Simulation summary

SnTi$_{2}$ [P6$_{3}$/mmc] | DFT-LDA | unit cell volume: 102.7 Å³ | number of atoms in the cell: 6
scandium digermanate [P4$_{3}$2$_{1}$2] | r2SCAN+rVV10 | volume of the conventional unit cell: 504.2 Å³ | number of formula units Z: 4
tin(IV) oxide [P6$_{4}$22] | PET-OMAD-S (machine-learned potential) | unit cell volume: 202.6 Å³ | number of formula units Z: 3
C8H6N4 [P-1] | r2SCAN+rVV10 | unit-cell volume (72 atoms): 711.4 Å³
Ru$_{6}$NiNb$_{5}$ [Immm] | r²SCAN | unit cell volume (Z = 2): 366.2 Å³
rock-salt SrS [Fm-3m] | r2SCAN+rVV10 | volume of the conventional unit cell (8 atoms): 217.8 Å³
NbRh4Al5 [P4/mmm] | DFT-LDA | cell volume (10 atoms): 135.3 Å³
Bi$_{2}$GaBa [Cmcm] | r²SCAN | volume of the unit cell: 558.6 Å³ | number of formula units Z: 4
rubidium fluoride [P6$_{3}$/mmc] | r²SCAN | unit cell volume: 109.1 Å³ | number of atoms in the cell: 4
SrLaGa3O7 [Cmm2] | r²SCAN | unit cell volume: 691.7 Å³ | number of atoms in the cell: 48
lead(II) zirconate [P4mm] | PBE+U | unit cell volume (Z = 1): 74.88 Å³
InZr$_{3}$ [Pm$\bar{3}$m] | GGA-PBE | conventional cell volume: 89.40 Å³ | number of atoms in the cell: 4
sodium hexachlorozirconate(IV) [R$\bar{3}$] | HSE06+D3 | unit cell volume (hexagonal axes): 669.3 Å³ | number of atoms in the cell: 27 | volume per atom: 24.79 Å³
zircon-type yttrium chromate(V) | SevenNet-l3i5 (machine-learned potential) | cell volume V (Z = 4): 329.2 Å³ | volume per atom: 13.72 Å³
orthorhombic stannous sulfide [Pnma] | PET-MAD (a learned potential that was trained on r2SCAN), at its own relaxed structure and not DFT's | volume of the conventional unit cell (8 atoms): 202.6 Å³
Ir$_{3}$MnSr$_{2}$Ge$_{4}$ [P$\bar{4}$m2] | r²SCAN | unit cell volume: 191.0 Å³ | number of atoms in the cell: 10
Sn$_{2}$GeF$_{8}$ [C2/m] | r2SCAN+rVV10 | unit cell volume (Z = 2): 343.4 Å³
CdSnS2 [R-3m] | r2SCAN+rVV10 | unit cell volume (hexagonal axes, Z = 3): 266.0 Å³
SbIn$_{3}$O$_{6}$ [R3] | GGA-PBEsol | volume of the unit cell (hexagonal axes, Z = 3): 399.7 Å³ | volume per atom: 13.32 Å³
Si2As [R-3m] | r2SCAN+rVV10 | unit cell volume (hexagonal axes, 18 atoms): 395.3 Å³ | volume per atom: 21.96 Å³
GaLa$_{2}$N$_{2}$ [P4/nmm] | r²SCAN | unit cell volume: 183.0 Å³ | number of formula units Z: 2 | volume per atom: 18.30 Å³
BiCs$_{3}$Te$_{3}$ [Cmc2$_{1}$] | GGA-PBE | unit-cell volume (28 atoms): 1609 Å³ | volume per atom: 57.48 Å³
ordered Cr$_{2}$Ga$_{0.5}$Al$_{0.5}$C [P$\bar{6}$m2] | PET-MAD-S 1.6 (machine-learned potential) | cell volume (8 atoms): 87.05 Å³
lithium tetrafluoroaurate [I4/mcm] | DFT-LDA | volume of the unit cell (24 atoms): 271.1 Å³
Al$_{4}$CuRu$_{3}$ [P4/mmm] | r²SCAN | unit cell volume (Z = 1): 105.4 Å³
ZnSc4N3 [P63/mmc] | r²SCAN | cell volume (Z = 2): 217.3 Å³ | volume per atom: 13.58 Å³
face-centered cubic titanium | EAM (force field) | unit cell volume (4 atoms): 71.71 Å³ | volume per atom: 17.93 Å³
MgHg$_{2}$STe$_{2}$ [Imm2] | GGA-PBEsol | conventional cell volume (Z = 2): 365.8 Å³ | volume per atom: 30.49 Å³
HfSnO4 [I41/a] | GGA-PBE | unit cell volume (Z = 4): 280.2 Å³
ZnHg$_{2}$Cd$_{2}$Se$_{5}$ [Cm] | SG4 | unit cell volume: 544.8 Å³ | number of formula units Z: 2
Ga6AlAs7 [I-4m2] | GFN1-xTB (tight binding) | volume of the unit cell: 664.0 Å³ | number of formula units Z: 2
Zr$_{3}$HfCN$_{3}$ [Pm$\bar{3}$m] | DFT-LDA | cell volume V: 93.76 Å³ | number of formula units Z: 1